Computed values

NaSnF3 (R3c) was studied in DFT (PBEsol), where its cell volume (hexagonal axes) equals 503.7 Å³ and its number of formula units Z equals 6.
Within PET-OMAD-S (machine-learned potential), Pb$_4$TeSe$_3$ (Pm$\bar{3}$m, #221) is found to have a cell volume V of 238.8 Å³ and a number of formula units Z of 1.